Calculated properties

[r2SCAN] CaRhP [P21/c]: E_hull = 31 meV per atom, E_coh per atom = 4.76 eV/atom, DOS at E_F = 0.28 per eV per atom, unrenormalized Sommerfeld coefficient γ_0 = 2.01 mJ/(mol K²), density = 5.02 g/cm³
[r2SCAN] Sc5Zn2Te [I4/mcm, No. 140]: E_hull = 23 meV per atom, E_coh per atom = 3.71 eV/atom, DOS at E_F = 0.59 per eV per atom, unrenormalized Sommerfeld coefficient γ_0 = 11.20 mJ/(mol K²), density = 4.72 g/cm³, formation enthalpy with spin-orbit coupling = -0.534 eV/atom
[r2SCAN] Cr6CN3 [R3, No. 146]: E_hull = 189 meV per atom, E_coh per atom = 4.62 eV/atom, DOS at E_F = 0.42 per eV per atom, unrenormalized Sommerfeld coefficient γ_0 = 9.9 mJ/(mol K²), density = 6.27 g/cm³
[r²SCAN+rVV10] Ba3MnAs3 [Cmce, No. 64]: E_hull = 65 meV per atom, E_coh per atom = 3.94 eV/atom, DOS at E_F = 0.36 per eV per atom, unrenormalized Sommerfeld coefficient γ_0 = 5.88 mJ/(mol K²), density = 5.06 g/cm³
[r2SCAN] FeCoHf glass (atomic ratio Fe:Co:Hf = 52:30:18) (remark: a learned potential made the glass): phonon entropy at 300 K = 3.88 k_B per atom, zero-point vibrational energy (ZPVE) = 33.5 meV per atom
[LDA] AlB2-type MgB2 [P6/mmm, No. 191]: mean linear thermal expansivity at 300 K = 7.828 ppm/°C, mean Gruneisen parameter ⟨γ⟩ (300 K) = 1.271, C_p(300 K) = 48.45 J/(mol K), entropy at 298.15 K = 32.85 J/(mol K) [lab value: linear thermal expansion coefficient 8.1 10⁻⁶/K, heat capacity 11.43 cal/(mol K) (293 K), standard entropy 8.6 cal/(mol K) (298 K)]
[r²SCAN+U] Al2VO5 [Cmcm, No. 63]: C_V at 50 K = 8.8 J/(mol K), C_V at 100 K = 37.6 J/(mol K), C_V at 200 K = 96.8 J/(mol K), C_V at 298 K = 135.2 J/(mol K), C_V at 600 K = 178.4 J/(mol K), C_V at 1000 K = 191.2 J/(mol K)
[r²SCAN+rVV10] NiTeSe4 [C2/m, No. 12]: E_hull = 109 meV per atom, E_coh per atom = 3.11 eV/atom, DOS at E_F = 0.45 per eV per atom, unrenormalized Sommerfeld coefficient γ_0 = 6.36 mJ/(mol K²), density = 6.12 g/cm³, formation enthalpy with spin-orbit coupling = -0.067 eV/atom
[r2SCAN] La2Ru3IrGe4 [P-4m2, No. 115]: E_hull = 0.0 meV per atom, E_coh per atom = 5.72 eV/atom, DOS at E_F = 0.40 per eV per atom, unrenormalized Sommerfeld coefficient γ_0 = 9.5 mJ/(mol K²), density = 9.40 g/cm³, formation enthalpy with spin-orbit coupling = -0.779 eV/atom
[PBEsol+DMFT] TiCo7 [Fm-3m, No. 225], cell parameters taken from TiRh7: Sommerfeld parameter γ = 249.12 mJ/(mol K²)
[r2SCAN] Y2Mn3Ge5 [Ibam, No. 72]: E_hull = 92 meV per atom, E_coh per atom = 4.19 eV/atom, DOS at E_F = 0.47 per eV per atom, unrenormalized Sommerfeld coefficient γ_0 = 11.1 mJ/(mol K²), density = 6.58 g/cm³
[r²SCAN+rVV10] AgICl [C2/m, No. 12]: E_coh per atom = 2.37 eV/atom, DOS at E_F = 0.16 per eV per atom, unrenormalized Sommerfeld coefficient γ_0 = 1.11 mJ/(mol K²), density = 5.27 g/cm³, formation enthalpy with spin-orbit coupling = -0.396 eV/atom